{"formula": "Sr2Cu3O5", "sg": "Cmmm", "case": "-2% biaxial strain in the (010) plane", "xc": "PBEsol+DMFT", "electronic specific-heat coefficient γ [mJ/(mol K²)]": 9.58}